First-principles data

PBEsol+DMFT predicts that AlCu3Ni in R3m, No. 160 has an electronic heat capacity coefficient γ of 10.190 mJ/(mol K²). PBEsol+DMFT gives PtFe3Si4 in R3, No. 146 an electronic heat capacity coefficient γ of 38.936 mJ/(mol K²). PBEsol+DMFT gives VSiGe in P3212 an electronic heat capacity coefficient γ of 7.008 mJ/(mol K²). PBEsol+DMFT gives Co2RbSe2 in I4/mmm, No. 139 an electronic heat capacity coefficient γ of 35.090 mJ/(mol K²). PBEsol+DMFT gives GaTi2N in R-3m, No. 166 (pressurized to 20 GPa) an electronic heat capacity coefficient γ of 3.988 mJ/(mol K²). PBEsol+DMFT predicts that MnTiSc2Si2 in P-4m2, No. 115 has an electronic heat capacity coefficient γ of 22.176 mJ/(mol K²). PBEsol+DMFT gives TiVS3Se in P3m1, No. 156 an electronic heat capacity coefficient γ of 18.924 mJ/(mol K²). PBEsol+DMFT gives RhCr5(110) surface in P4/mmm, No. 123 (8.0 Å thick film) an electronic heat capacity coefficient γ of 54.372 mJ/(mol K²). PBEsol+DMFT gives VTi2S4Te2 in P3m1, No. 156 an electronic heat capacity coefficient γ of 28.674 mJ/(mol K²). PBEsol+DMFT predicts that Ta2ZrNbN4 in Pmm2, No. 25 (lattice parameters set to HfZrTa2N4 values) has an electronic heat capacity coefficient γ of 6.040 mJ/(mol K²). PBEsol+DMFT predicts that Cr3Co in Pm-3n (+0.8% uniaxial strain along [001]) has an electronic heat capacity coefficient γ of 26.808 mJ/(mol K²). PBEsol+DMFT predicts that RhSc2Mg in P4/mmm, No. 123 has an electronic heat capacity coefficient γ of 7.292 mJ/(mol K²).